First-principles data

r2SCAN meta-GGA predicts that Ru3Mn3BAs2 (space group P-6) (remark: the magnetic order is undecided) has a maximum local magnetic moment of 3.67 μB, a spontaneous magnetization of 1.21 T, a magnitude of the spin polarization at the Fermi level of 40 % and a magnetic energy difference ΔE = E_other − EFM (lowest-energy other order) of 3 meV per magnetic atom. r2SCAN+U predicts that VFeF6 (space group R-3) has a maximum local magnetic moment of 4.08 μB, a spontaneous magnetization of 0.35 T and a magnetic energy difference ΔE = E_other − EFM (lowest-energy other order) of -57.7 meV per magnetic atom. r2SCAN meta-GGA gives Sr2CoO3 (space group C2/m) (remark: the magnetic order is undecided) a maximum local magnetic moment of 2.35 μB, a spontaneous magnetization of 0.27 T and a magnetic energy difference ΔE = E_other − EFM (lowest-energy other order) of 0.6 meV per magnetic atom. r2SCAN+U predicts that Cr2Li7O6F3 (space group C2/m) has a maximum local magnetic moment of 1.67 μB, a spontaneous magnetization of 0.00 T and a magnetic energy difference ΔE = E_other − EFM (lowest-energy other order) of -8 meV per magnetic atom. r2SCAN meta-GGA gives ZrTiTc (space group I4mm) (remark: the magnetic order is undecided) a maximum local magnetic moment of 0.40 μB, a spontaneous magnetization of 0.00 T, a magnitude of the spin polarization at the Fermi level of 0.0 % and a magnetic energy difference ΔE = E_other − EFM (lowest-energy other order) of -1.8 meV per magnetic atom. r2SCAN+U predicts that Mo2V3O13 (space group C2/m) has a maximum local magnetic moment of 0.78 μB, a spontaneous magnetization of 0.00 T and a magnetic energy difference ΔE = E_other − EFM (lowest-energy other order) of -35 meV per magnetic atom. r2SCAN meta-GGA gives YFe2Ge2 (space group I4/mmm) a maximum local magnetic moment of 2.77 μB, a spontaneous magnetization of 0.74 T, a magnitude of the spin polarization at the Fermi level of 4 % and a magnetic energy difference ΔE = E_other − EFM (lowest-energy other order) of 33 meV per magnetic atom. r2SCAN meta-GGA gives IrCdNa2O4 (space group C2/m) a maximum local magnetic moment of 0.46 μB, a spontaneous magnetization of 0.12 T and a magnetic energy difference ΔE = E_other − EFM (lowest-energy other order) of 3 meV per magnetic atom. r2SCAN meta-GGA gives BeCuGeO4 (space group Pccm) a maximum local magnetic moment of 0.66 μB, a spontaneous magnetization of 0.00 T and a magnetic energy difference ΔE = E_other − EFM (lowest-energy other order) of -20.7 meV per magnetic atom. DFT (PBE) predicts that Eu3NaO2F3 (space group R3m) has a maximum local magnetic moment of 6.67 μB, a spontaneous magnetization of 1.65 T and a magnetic energy difference ΔE = E_other − EFM (lowest-energy other order) of 0.0 meV per magnetic atom. DFT (PBE) gives CoFeSc (space group Imma) a maximum local magnetic moment of 2.12 μB, a spontaneous magnetization of 0.75 T, a magnitude of the spin polarization at the Fermi level of 45 % and a magnetic energy difference ΔE = E_other − EFM (lowest-energy other order) of 55 meV per magnetic atom. r2SCAN meta-GGA predicts that Fe4NiLiO8 (space group R3m) has a maximum local magnetic moment of 3.76 μB, a spontaneous magnetization of 0.90 T, a magnitude of the spin polarization at the Fermi level of 100 % and a magnetic energy difference ΔE = E_other − EFM (lowest-energy other order) of -174 meV per magnetic atom.